First-principles data

Within r²SCAN+U, inverse spinel Ga2FeO4 in Imma, no. 74 is found to have a cell volume of 292.0 Å³, a number of formula units Z of 4 and a volume per atom of 10.43 Å³.

Within DFT (PBE), trigonal Zn4CdMgO6 in P3m1, no. 156 is found to have a conventional cell volume (Z = 1) of 156.6 Å³.